DFT results

| compound | symmetry | case | theory | remark | result | experimental value |
|---|---|---|---|---|---|---|
| BaCuSb | P6_3/mmc, hexagonal | - | PBEsol+D3(BJ) | - | E_f -0.69 eV atom⁻¹ | - |
| HfZrSi4 | Amm2 | - | DFT (r2SCAN) | - | bulk resistivity times mean free path along the axis where the product is largest 40.9 ×10⁻¹⁶ Ω m² | - |
| AgPt2Te3 | P-3m1, trigonal | - | hybrid DFT (HSE06) | - | calculated band gap with SOC 0.00 eV | - |
| K2P3 | Fddd | - | r2SCAN+rVV10 shifted to the HSE06 gap | - | calculated optical absorption onset relative to E_g 0.27 eV; direct absorption onset at α = 10 μm⁻¹ 1.99 eV; ideal PCE at 0.5 μm absorber thickness (direct transitions only) 21.3 % | - |
| Sr8ZnGa2 | C2/m, monoclinic | - | DFT (r2SCAN) | - | magnetic moment at the Zn site -0.17 μB; magnetic moment at the Ga site -0.07 μB | - |
| TlSnO3 | R-3 | - | r2SCAN+rVV10 | - | net magnetization 0.00 Bohr magnetons per atom | - |
| SrCo2(PO4)2 | P-1, triclinic | - | hybrid DFT (HSE06) | - | calculated lowest direct bandgap 5.06 eV | - |
| SrBiBSe4 | C2/m, monoclinic | - | r2SCAN+rVV10 shifted to the HSE06 gap | - | refractive index at 589 nm in a direction 42° from the a axis 2.76; 589 nm refractive index for polarization 29° off the c-axis 3.21; refractive index n along [010] at λ = 589 nm 3.76 | - |
| Sr2NiO3Cl | P4/nmm, tetragonal | - | r2SCAN+U | - | calculated band gap 0.00 eV | - |
| In(SeO3)(OH) | P-1, triclinic | In-site Sn, 2i site at (0.31, 0.69, 0.49), under the growth conditions most favorable for the defect | r2SCAN with HSE06 band edges | further charges may be stable | formation energy ΔE_f with the Fermi level at the center of the bandgap 0.59 eV | - |
| CsMo2O2(PO4)(P2O7) | P2/c, monoclinic | - | r2SCAN+U | - | largest sphere-integrated spin magnetic moment 0.43 μB; min E(other magnetic orders) − min E(altermagnetic orders) -3.6 meV per magnetic atom | - |
| Cu2InO4 | I4_1/a, tetragonal | - | DFT (r2SCAN) | - | electron effective mass m* 1.40 mₑ | - |
| 2H-SiC | P63mc | - | DFT (r2SCAN) | - | calculated lowest direct bandgap 4.47 eV | SiC (cubic, F-43m): smallest direct gap 6.0 eV (300 K) |
| Zr3Ni3As4 | I-43d | - | DFT (r2SCAN) | - | bulk elastic modulus 150 GPa | - |
| Dy4MgRh(100) surface | F-43m, cubic | Dy termination above 2 Mg | DFT (r2SCAN) | - | work function 3.42 eV | - |
| AgGaS2(101) covered by PrMg2(110) | - | - | r2SCAN+rVV10 with HSE06 band edges | this method failed a lab check: a barrier's change between two metals on one substrate; 4f levels left out | n-type Schottky barrier 0.34 eV; p-type Schottky barrier 1.94 eV | - |